Simulation summary

Formula & Symmetry & System & Theory & λe-ph \\
\hline
Ti2Ag5 & I4/mmm & - & linear response in r²SCAN & 0.16 \\
BaCuGa & P213 & - & linear response in r²SCAN & 0.163 \\
Th3C2O & Immm & - & linear response in PBEsol & 0.51 \\
thiospinel CuRh2S4 & - & - & linear response in PBEsol & 0.65 \\
V3CoBe3B2 & P-62m & - & linear response in PBEsol & 0.55 \\
Nb4CoP & P4/mcc & - & linear response in r²SCAN & 0.56 \\
LaMgAg & P-62m & spin-orbit: if heavy & linear response in r²SCAN & 0.67 \\
MnP-type PdSi & - & - & linear response in r²SCAN & 0.36 \\